CoAsP (P2_1/c) by DFT (r2SCAN) => As quadrupolar coupling magnitude 65.1 MHz, highest NQR transition frequency for As 33.4 MHz, Vzz at the P nucleus -6.88 ×10²¹ V/m², asymmetry parameter η of the P EFG tensor 0.35
SbAsSe3 (Pnma), Se-on-As antisite defect by hybrid DFT (HSE06) (remark: further charges may be stable) => (+/-) transition level above the valence band 0.53 eV, (+/-) transition level below the conduction band 0.40 eV
Ni5V4 (I4/mmm) by DFT (r2SCAN) => volume-normalised absorption cross-section of a small spherical particle in water over 400–700 nm 8.7 μm²/μm³, volume-normalised absorption cross-section of a small spherical particle in water over 700–1350 nm 3.1 μm²/μm³
NiMn3Lu2Ge4 (C222) by DFT (r2SCAN) (remark: doubtful) => bulk modulus K 88 GPa
Y–AlSb(110) interface by DFT (r2SCAN) => interfacial energy -1.78 J/m²
C7H14CdN2O11P2 (P-1) by r²SCAN+rVV10 => energy above hull (E_hull) 146 meV per atom, crystal binding energy relative to isolated atoms 4.61 eV per atom, ρ 2.37 g/cm3
amorphous Al25Si12.5O62.5, Cu at an interstitial site, mean of the individual site values by hybrid DFT (HSE06) (remark: this method failed its lab check; a learned potential made the glass; HSE06 spreads holes too much in silica) => effective U for charge state +1 3.26 eV, effective U for charge state 0 -0.90 eV
SiB3(010) [Imma] on a NdOCl(001) [P4/nmm] substrate by r²SCAN+rVV10 with HSE06 band edges (remark: 4f levels left out) => hole barrier from SiB3 into NdOCl 2.58 eV, electron barrier from NdOCl into SiB3 -1.17 eV
Zn2Cu2Ir (C2/c) by DFT (r2SCAN) => 5d orbital population per Ir atom (occupied states) 8.6, Ir 5d-band center vs. EF (occupied states) -2.51 eV, 3d orbital population per Cu atom (occupied states) 9.8, Cu 3d-band center vs. EF (occupied states) -2.99 eV, 3d orbital population per Zn atom (occupied states) 10, Zn 3d-band center vs. EF (occupied states) -7.43 eV
Ga2CoLa (Cmmm) by DFT (r2SCAN) => elastic stiffness constant C44 39.7 GPa, elastic stiffness constant C55 35.6 GPa, elastic stiffness constant C66 47.4 GPa
MoSi (Cmcm) by DFT (r2SCAN) => 4d orbital population per Mo atom (occupied states) 5.6, Mo 4d-band center vs. EF (occupied states) -2.58 eV, 3p orbital population per Si atom (occupied states) 2.6, Si 3p-band center vs. EF (occupied states) -4.28 eV
ZnCo2Cr (Fm-3m) by DFT (PBEsol) => average volume per atom 11.0 Å³/atom
HfPdAu (I4mm) by DFT (r2SCAN) => Pd quadrupolar coupling magnitude 95.3 MHz, highest NQR transition frequency for Pd 28.6 MHz
amorphous 72.3SiO2-21.3SrO-6.4Al2O3 (mol%) by r²SCAN with HSE06's shift (remark: a learned potential made the glass) => computed E_Tauc 6.754 eV, index of refraction at 633 nm 1.546
BiYCaSrO6 (P-4n2) by r²SCAN shifted to the HSE06 gap => photon energy at which the direct absorption coefficient reaches 1 μm⁻¹ 4.15 eV, computed onset energy in excess of the band gap Eg 0.33 eV, photon energy at which the direct absorption coefficient reaches 10 μm⁻¹ 4.49 eV, optical absorption coefficient for vertical transitions at a wavelength of 589 nm 0.00 per μm, maximum theoretical PV efficiency for a 0.5-micrometer-thick absorber (direct absorption only) 0.0 %
amorphous Si0.55B0.45O0.626N0.766 by r²SCAN+rVV10 (remark: a learned potential made the glass) => mass density 2.384 g/cm3, Young's modulus 123.793 GPa, average cation coordination number 3.510, mean nearest-neighbour bond distance 1.595 angstrom, formation energy -1.713 eV per atom
MgNa6F8 (Fm-3m) by DFT (r2SCAN) => energy above hull (E_hull) 9 meV per atom, crystal binding energy relative to isolated atoms 4.14 eV per atom, ρ 2.73 g/cm3
PaTlSiO5 (C2/c) by r²SCAN shifted to the HSE06 gap => index of refraction at 6° to the a-axis for a wavelength of 589 nm 1.97, index of refraction along b at a wavelength of 589 nm 2.00, index of refraction at 589 nm almost perpendicular to the ab-plane 2.02
GaBe2HgCuTe5 (P2_1) by hybrid DFT (HSE06) => computed band gap 1.56 eV
K2MgMnF6 (Fm-3m) by r²SCAN+U => energy above hull (E_hull) 1 meV per atom, ρ 3.31 g/cm3
Au3AgLi4O4 (C2/m) by SevenNet-l3i5 (machine-learned potential) => lowest q = 0 optical phonon frequency ν_opt (minus sign if imaginary) 46.39 cm⁻¹
Zn2CdMg2Se5 (I-4m2) by DFT (r2SCAN) => lowest q = 0 optical phonon frequency ν_opt (minus sign if imaginary) 38.71 cm⁻¹, relative permittivity εr (electronic contribution, averaged over directions) 5.428, long-wavelength refractive index n∞ averaged over polarisation directions 2.330
BaAgAuGeSe4 (C2) by r²SCAN+rVV10 => energy above hull (E_hull) 9 meV per atom, crystal binding energy relative to isolated atoms 3.81 eV per atom, ρ 6.39 g/cm3, SOC-corrected formation energy -0.797 eV per atom
ZnSb2 (I-42d) by r²SCAN+rVV10 => bulk modulus K 44 GPa
MgRbAsI6 (P312), H at an interstitial site by r²SCAN+rVV10 with HSE06 band edges => PL band width W(300 K) for electron capture by the 0 state 0.55 eV
Co4AgSe8 (F-43m) by DFT (r2SCAN) => orbital-resolved DOS at EF for Ag 4d (eV⁻¹ per Ag atom) 0.26, orbital-resolved DOS at EF for Co 3d (eV⁻¹ per Co atom) 0.74, orbital-resolved DOS at EF for Se 4p (eV⁻¹ per Se atom) 0.62
Y2IrZn (Fm-3m) by DFT (r2SCAN) => average volume per atom 20.9 Å³/atom
Ca3SrO4 (Cmmm) by hybrid DFT (HSE06) => ρ 3.826 g/cm3, average distance from each atom to its closest neighbor 2.429 angstrom, unit-cell edge length a 6.940 angstrom, length of lattice vector b 9.809 angstrom, c-axis length 3.466 angstrom, average of the 6 shortest interatomic distances from the Ca site 2.437 angstrom
PuY2TlO8 (Cmmm) by DFT (r2SCAN) => energy above hull (E_hull) 91 meV per atom, crystal binding energy relative to isolated atoms 5.67 eV per atom, ρ 7.15 g/cm3, SOC-corrected formation energy -2.697 eV per atom
EuIn2P2 (P63/mmc) by r²SCAN+rVV10 => average QTAIM charge of Eu 1.37 e, average QTAIM charge of In 0.64 e, average QTAIM charge of P -1.33 e
HfTiRuRh (P4mm) by DFT (r2SCAN) => Fermi-level DOS including spin-orbit effects 0.67 per eV per atom, E_coh with spin-orbit coupling 6.33 eV per atom
VSnO4 (Cmmm) by r²SCAN+U => vibrational free energy F_vib at T = 50 K 73 meV per atom, vibrational free energy F_vib at T = 100 K 72 meV per atom, vibrational free energy F_vib at T = 200 K 66 meV per atom, vibrational free energy F_vib at T = 298 K 52 meV per atom, vibrational free energy F_vib at T = 600 K -24 meV per atom, vibrational free energy F_vib at T = 1000 K -179 meV per atom